Calculated properties

## TaNb5Te12 [No. 12]
r2SCAN+rVV10 results
hull distance: 36 meV/atom
cohesive energy: 4.51 eV atom⁻¹
density of states at the Fermi energy: 0.57 per eV per atom
unenhanced Sommerfeld coefficient γ: 24.1 mJ/(mol K²)
mass density: 7.32 g cm⁻³
SOC-corrected formation energy: -0.488 eV atom⁻¹

## Y2Mg2Pd3 [C2/m]
DFT-r2SCAN results
hull distance: 51 meV/atom
cohesive energy: 4.14 eV atom⁻¹
density of states at the Fermi energy: 0.59 per eV per atom
unenhanced Sommerfeld coefficient γ: 9.73 mJ/(mol K²)
mass density: 6.20 g cm⁻³